Calculated properties

α-As2Te3 [C2/m], hydrogen interstitial by r²SCAN+rVV10, against HSE06's band edges => defect's deepest level, from the nearer band edge 0.37 eV, defect's donor level, below the conduction-band bottom 0.37 eV, defect's acceptor level, above the valence-band top 0.39 eV, formation energy of interstitial H⁺ at the valence-band top 1.37 eV